Calculated properties

In2Ga6Se7S in Cm, two-dimensional structure, layer count 1 / r2SCAN+D3(BJ) / energy of cleavage 0.26 J/m²
Ca2Pt3Cu in P6_3/mmc / r2SCAN meta-GGA / average interband ε₂ between 800 and 2500 nm 31
Be2Hf in P6/mmm, (11-20) surface, 3.8 Å film / PET-OMAD-S (machine-learned potential) / specific surface energy 2.41 J/m²
V6MoMn in P4/mmm / r2SCAN meta-GGA / total magnetic moment per atom 0.00 μB/atom
Cu2ZnNiO4 in P4_122 / HSEsol / E_f -1.08 eV atom⁻¹
PtAu2F6 in P2_1/c / r2SCAN + spin-orbit coupling (remark: The undoped crystal's own electrons and holes change the coefficient by 10 μV/K or more up to 10¹⁹ per cm³ at 600 K and up to 10²⁰ at 900 K, and the second set's often at heavier doping and lower temperature too. Those values hang on the gap, and on giving electrons and holes the same relaxation time. r2SCAN usually makes a gap too narrow. HSE06 gives these bands a gap of 1.52 eV) / intrinsic carrier density at 300 K 8.8e+14 cm^-3 / intrinsic carrier density at 600 K 1.3e+18 cm^-3 / intrinsic carrier density at 900 K 1.8e+19 cm^-3
Ti2Ni3 in C2/m, on the lattice of Ti2Au3 / DFT (PBEsol) / density of states N(E) averaged over approximately EF ± 0.2 eV 1.014 states/eV per atom
Mg3CdTe4 in P-43m / HSEsol (remark: without LO-TO splitting) / ω_max(Γ) 274 1/cm
C14H20BClFeOSn in P-1 / r2SCAN+rVV10 / mean atoms-in-molecules (AIM) charge on Fe 0.84 e / mean atoms-in-molecules (AIM) charge on Sn 1.78 e / mean atoms-in-molecules (AIM) charge on H 0.05 e / mean atoms-in-molecules (AIM) charge on B 2.18 e / mean atoms-in-molecules (AIM) charge on C -0.27 e / mean atoms-in-molecules (AIM) charge on O -1.39 e
Nd3Pd5Sn5 in C2/m / r2SCAN meta-GGA / density of states at the Fermi level 0.39 per eV per atom
Ba5Sb2 in C2/c / r2SCAN+rVV10 / E_hull 25 meV per atom / cohesion energy 3.33 eV atom⁻¹ / ρ_calc 4.66 g cm⁻³ / formation energy E_f calculated with spin–orbit coupling (SOC) -0.939 eV atom⁻¹
CaAlO(BO3) in Ccc2, Be_B, optimal growth conditions for forming the defect / r2SCAN with HSE06 band edges / charge-state +2 formation energy (EF at the VB maximum) 0.64 eV / charge-state +1 formation energy (EF at the VB maximum) 1.78 eV / charge-state 0 formation energy (EF at the VB maximum) 2.94 eV / charge-state -1 formation energy (EF at the VB maximum) 4.71 eV
maricite-type AgMgVO4, Ni_Mg / r2SCAN with HSE06 band edges / (+1/0) defect level above the top of the valence band 0.65 eV / donor ionization energy (+1/0) 3.17 eV / acceptor ionization energy (0/-1) 3.09 eV
MoNi in Cmcm / r2SCAN meta-GGA / mean atoms-in-molecules (AIM) charge on Mo 0.42 e / mean atoms-in-molecules (AIM) charge on Ni -0.42 e
Cu2MgAsSe4 in I-42m / r2SCAN meta-GGA / E_f -0.42 eV atom⁻¹
AgCuSe in Cm / HSE06 hybrid DFT / calculated min. direct gap 1.09 eV / bandgap calculated with spin–orbit coupling (SOC) 1.07 eV
Mn2NiZnN in P4/mmm / r2SCAN meta-GGA / total magnetic moment per atom 0.00 μB/atom
NiV3S6 in P-1 / r2SCAN meta-GGA / ρ_calc 4.02 g cm⁻³
Ba2SrWO6 in C2/m, H_i, optimal growth conditions for forming the defect / r2SCAN with HSE06 band edges / charge-state +1 formation energy (EF at the VB maximum) -2.00 eV / charge-state 0 formation energy (EF at the VB maximum) 1.79 eV / charge-state -1 formation energy (EF at the VB maximum) 6.03 eV
Y3AsSe2 in Immm / r2SCAN meta-GGA / EF-referenced center of mass of the occupied Se 4p partial DOS -5.13 eV
Rb2MgHgF6 in Fm-3m / G0W0+BSE / binding energy Eb of the lowest-energy direct exciton 2.156 eV / BSE refractive index at 589 nm 1.496
YZnAl3 in I4mm / r2SCAN meta-GGA / 4d orbital population per Y atom (occupied states) 2.3 / EF-referenced center of mass of the occupied Y 4d partial DOS -2.58 eV / 3d orbital population per Zn atom (occupied states) 9.9 / EF-referenced center of mass of the occupied Zn 3d partial DOS -8.34 eV / 3p orbital population per Al atom (occupied states) 2.4 / EF-referenced center of mass of the occupied Al 3p partial DOS -3.85 eV
NiAgIr3 in Cm / DFT-LDA / density of states N(E) averaged over approximately EF ± 0.2 eV 1.268 states/eV per atom
MgCrRh2 in Fm-3m / r2SCAN + spin-orbit coupling / magnetocrystalline anisotropy constant -0.23 MJ/m³ / magnetocrystalline energy -0.080 meV per magnetic atom
Sr2PtAs2 in C2/m / r2SCAN+rVV10 / unscreened Drude plasma frequency ħω_p 2.60 eV / minimum Drude plasma frequency over polarization directions 0.81 eV / lowest plasmon energy ħω_pl 13.53 eV / solar-weighted absorptance of an optically thick sample 60 % / visible light transmittance of a 10 nm film 42 % / hyperbolic bandwidth 0.43 eV
K2HgSnSSe3 in Cm / r2SCAN meta-GGA / wavenumber of the lowest-lying optical phonon at the Brillouin zone centre (negative if imaginary) 36.95 1/cm
MgBeSbH in P3m1 / HSE12 (remark: without LO-TO splitting) / ω_max(Γ) 1671 1/cm
FeAl3 in Cmcm / r2SCAN meta-GGA / total magnetic moment per atom 0.00 μB/atom
AlB5Sb5As in Pm / PET-OMat-S (machine-learned potential) / shear modulus (VRH average) 65.47 GPa / Hill-averaged Young's modulus 157.3 GPa / Hill-averaged Poisson ratio 0.201 / Vickers hardness (empirical model) 9.886 GPa / isotropic aggregate VP 5.653 km s⁻¹ / S-wave velocity of the polycrystalline material 3.458 km s⁻¹
Ti7AgGa2 in P4/mmm / DFT (PBEsol) / ρ_calc 6.14 g cm⁻³ / formation energy with respect to competing phases 6 meV per atom / N(EF) 0.91 per eV per atom
Sc4CoPdCu2 in R-3m / r2SCAN meta-GGA / modulus of elasticity in shear 42.5 GPa / Young's modulus (Y) 112 GPa / Poisson's coefficient ν 0.31 / ρ_calc 5.80 g cm⁻³ / incompressibility K 100 GPa / AU 0.17
AmSe2Br2 in C2/m / HSE06 hybrid DFT / calculated energy band gap 0.00 eV